Simulation summary

TPSS predicts that MnTi2O4 spinel (remark: another spin order may be lower) has a total magnetic moment per formula unit of 3.31 μB. r2SCAN+U gives monoclinic Cr3 O8 P2 (P2_1/c, no. 14) a total spin moment per formula unit of 0.00 μB. r2SCAN+rVV10 gives tetragonal F4 Sn1 Sr1 (P4/nmm, no. 129) a net magnetic moment per formula unit of 0.00 μB. DFT-r2SCAN predicts that rhombohedral Fe1 Mn2 Nb1 O6 (R3, no. 146) (remark: other calculations of this phase find no net moment) has a magnetic moment of 5.0 μB/formula unit. DFT-PBEsol predicts that tetragonal Co1 Cu2 Se4 Ti1 (I-42m, no. 121) (remark: another spin order may be lower) has a total spin moment of 2.99 μB/formula unit. DFT-HSE06 gives Bi16O16(SO3)7(SeO3) (P1) a magnetic moment of 0.00 μB/formula unit. DFT-r2SCAN predicts that double perovskite Ba2ZnOsO6 has a net magnetic moment per formula unit of 2.0 μB. r2SCAN+rVV10 gives rhombohedral Mg1 Na3 Sb1 Te1 (R3m, no. 160) a net magnetic moment of 0.00 μB per formula unit. r2SCAN+rVV10 predicts that CoSn4 (P4/nbm) (remark: the magnetic order is undecided) has a magnetic moment of 0.16 μB per formula unit. DFT-r2SCAN gives trigonal Cu2 K1 P2 Sr1 (P-3m1, no. 164) a total magnetic moment per formula unit of 0.00 μB. r2SCAN+rVV10 gives tetragonal Bi2 Cu1 O4 (I422, no. 97) a net magnetic moment of 0.00 μB per formula unit. DFT-r2SCAN predicts that cubic Au3 Pb4 Th3 (I-43d, no. 220) has a net moment per formula unit of 0.00 μB. DFT-r2SCAN predicts that orthorhombic Al2 B2 Fe3 (Cmmm, no. 65) (remark: the magnetic order is undecided) has a net magnetic moment per formula unit of 0.00 μB. DFT-r2SCAN gives tetragonal Fe4 Ni5 (I4/mmm, no. 139) a magnetic moment per formula unit of 15.6 μB. PBEsol+SOC predicts that Cs3OsO4 (I4/mmm) (remark: other calculations of this phase find no net moment) has a net magnetic moment per formula unit of 0.94 μB. DFT-r2SCAN predicts that triclinic Na12 Nb4 O17 (P1, no. 1) has a total spin moment of 0.00 μB/formula unit.